DFT results

Formula  Symmetry  Method  Formation energy [eV/atom]
Ti5Ta2Mo5  C2/m, No. 12  r²SCAN  -0.06